At the r²SCAN+rVV10 level, CdS (#194) shows a unit-cell volume (28 atoms) of 562.0 Å³ and a volume per atom of 20.07 Å³.